crystal	theory	unit cell volume (5 atoms) [Å³]
cubic perovskite strontium hafnate	PET-OMat-S (machine-learned potential)	70.86